hexagonal TiB₂ by r2SCAN → mean linear expansion coefficient α at 300 K 4.810 ×10⁻⁶ K⁻¹, Gruneisen gamma at 300 K 1.312, Cp (300 K) 43.92 J/(mol K), standard entropy at 298.15 K 27.588 J/(mol K) [expt.: linear thermal expansion coefficient = 8.1 10⁻⁶/K (AlB2 type), heat capacity = 10.58 cal/(mol K) (298 K), standard entropy = 28.5 J/(mol K) (hexagonal, 298 K)]
AgGa₃Al [Pmma, No. 51] by r2SCAN → distance to the convex hull 102 meV per atom, atomization energy per atom 2.91 eV atom⁻¹, D(EF) 0.30 per eV per atom, bare Sommerfeld coefficient 3.50 mJ/(mol K²), density ρ 6.35 g/cm³
Ba2Ag3InBi4 [P-4m2] by r2SCAN+rVV10 → distance to the convex hull 52 meV per atom, atomization energy per atom 3.14 eV atom⁻¹, D(EF) 0.23 per eV per atom, bare Sommerfeld coefficient 5.3 mJ/(mol K²), density ρ 8.53 g/cm³, formation energy per atom including spin-orbit coupling -0.447 eV atom⁻¹
AgAlSi₃O₈ [P1̄, No. 2] by r2SCAN → vib. entropy (50 K) 27 J/(mol K), vib. entropy (100 K) 72 J/(mol K), vib. entropy (200 K) 156 J/(mol K), vib. entropy (298 K) 229 J/(mol K), vib. entropy (600 K) 400 J/(mol K), vib. entropy (1000 K) 550 J/(mol K)